{"formula": "C34H32N4O8Zn2", "sg": "P-1", "xc": "r2SCAN+rVV10", "hole mass 3° off the a-axis [mₑ]": 18}
{"formula": "CuO4Se", "sg": "P21/m", "xc": "DFT-r2SCAN", "m* of holes at 12° from the normal to (001) [mₑ]": 2.4, "hole effective mass along b [mₑ]": 3.3, "hole mass 12° off the a-axis [mₑ]": 6.5}
{"formula": "Ba2Nb3O12W", "sg": "R-3m", "xc": "r2SCAN+U", "effective mass of holes in the a–b plane [mₑ]": 13, "effective hole mass along the crystallographic c axis [mₑ]": 25}
{"formula": "CrK4Pu3S8", "sg": "R-3m", "xc": "r2SCAN+rVV10", "effective mass of holes in the a–b plane [mₑ]": 40}
{"formula": "F6I2Sb", "sg": "P-1", "xc": "r2SCAN+rVV10", "hole mass 2° off the a-axis [mₑ]": 1.0, "hole effective mass m_h* at 12° from [010] [mₑ]": 4.1, "m* of holes at 5° from the normal to (001) [mₑ]": 14}
{"formula": "F6K2MgZn", "sg": "P4/mmm", "xc": "DFT-r2SCAN", "effective mass of holes in the a–b plane [mₑ]": 9.8, "effective hole mass along the crystallographic c axis [mₑ]": 0.84}
{"formula": "FrS8Y5", "sg": "C2/m", "xc": "r2SCAN+rVV10", "m_h* (⊥ bc plane) [mₑ]": 1.2, "hole effective mass along b [mₑ]": 1.4, "effective hole mass along the crystallographic c axis [mₑ]": 3.1}
{"formula": "K2SnCl4·H2O", "sg": "Pnma", "xc": "DFT-r2SCAN", "hole effective mass along b [mₑ]": 2.6, "hole effective mass along a [mₑ]": 7.3, "effective hole mass along the crystallographic c axis [mₑ]": 10}
{"formula": "BiMgO3", "sg": "R-3", "xc": "DFT-r2SCAN", "effective mass of holes in the a–b plane [mₑ]": 2.7, "effective hole mass along the crystallographic c axis [mₑ]": 1.5}
{"formula": "Cu3(CO3)2(OH)2", "sg": "P21/c", "xc": "DFT-r2SCAN", "hole effective mass along b [mₑ]": 5.9, "hole effective mass along a direction 27° from [10−1] [mₑ]": 12, "hole effective mass along a direction 12° from [101] [mₑ]": 18}
{"formula": "Na2Zn3(SeO3)4", "sg": "C2/c", "xc": "DFT-r2SCAN", "hole mass 6° off the a-axis [mₑ]": 2.1, "hole effective mass along b [mₑ]": 5.1, "m* of holes at 6° from the normal to (001) [mₑ]": 11}
{"formula": "VOF", "sg": "P2/m", "xc": "r2SCAN+U", "hole effective mass along a direction 7° from [101] [mₑ]": 1.1, "hole effective mass along b [mₑ]": 1.8, "hole mass 24° off the a-axis [mₑ]": 3.4}
{"formula": "AlInSe3", "sg": "C2/m", "xc": "r2SCAN+rVV10", "hole mass 14° off the a-axis [mₑ]": 0.69, "m* of holes at 14° from the normal to (001) [mₑ]": 3.7, "hole effective mass along b [mₑ]": 4.2}
{"formula": "C3H9ClN2O2", "sg": "P21", "xc": "r2SCAN+rVV10", "hole effective mass along a direction 20° from [10−1] [mₑ]": 13, "hole effective mass along b [mₑ]": 16, "hole effective mass along a direction 18° from [101] [mₑ]": 24}
{"formula": "AgCl6Cs2Hg", "sg": "I4/mmm", "xc": "r2SCAN+rVV10", "effective mass of holes in the a–b plane [mₑ]": 0.74, "effective hole mass along the crystallographic c axis [mₑ]": 1.4}
{"formula": "CsF7Hg2Na2", "sg": "I4/mmm", "xc": "DFT-r2SCAN", "effective mass of holes in the a–b plane [mₑ]": 0.61}
{"formula": "K4O4Zr", "sg": "P-1", "xc": "DFT-r2SCAN", "m_h* (8° from b*) [mₑ]": 10, "hole mass 11° off the a-axis [mₑ]": 12, "m* of holes at 14° from the normal to (001) [mₑ]": 32}
{"formula": "As4Ba3Si2", "sg": "C2/c", "xc": "r2SCAN+rVV10", "m* of holes at 2° from the normal to (001) [mₑ]": 0.40, "hole effective mass along b [mₑ]": 0.99, "hole mass 2° off the a-axis [mₑ]": 5.6}
{"formula": "K2AlH4F", "sg": "P4/mmm", "xc": "DFT-r2SCAN", "effective mass of holes in the a–b plane [mₑ]": 0.90, "effective hole mass along the crystallographic c axis [mₑ]": 1.6}
{"formula": "C6H20BGaO", "sg": "P-1", "xc": "r2SCAN+rVV10", "hole effective mass along a direction 25° from [1−10] [mₑ]": 14, "hole effective mass along a direction 11° from [111] [mₑ]": 16, "hole effective mass along a direction 13° from [10−1] [mₑ]": 44}
{"formula": "C20H22AuF6N2O6Sb", "sg": "P-1", "xc": "r2SCAN+rVV10", "hole effective mass along a direction 7° from [1−1−1] [mₑ]": 1.9, "hole effective mass along a direction 26° from [111] [mₑ]": 9.4, "hole effective mass along a direction 11° from [01−1] [mₑ]": 45}
{"formula": "Ge2Li6O7", "sg": "P21/c", "xc": "DFT-r2SCAN", "hole mass 11° off the a-axis [mₑ]": 5.0, "hole effective mass along b [mₑ]": 6.0, "m* of holes at 11° from the normal to (001) [mₑ]": 32}
{"formula": "Li4RaP2", "sg": "R-3m", "xc": "DFT-r2SCAN", "effective mass of holes in the a–b plane [mₑ]": 0.68, "effective hole mass along the crystallographic c axis [mₑ]": 1.8}
{"formula": "MnH2Cl2", "sg": "C2/m", "xc": "r2SCAN+U+rVV10", "hole effective mass along b [mₑ]": 1.9, "hole effective mass along a [mₑ]": 1.9}